Computed values

We ran r²SCAN+rVV10 on HfO4Pt [#65] (Cmmm symmetry prior to relaxation) (remark: doubtful: it includes the strain energy of another functional's geometry) and found that its energy per atom referenced to the I41md structure is -19.01 meV atom⁻¹.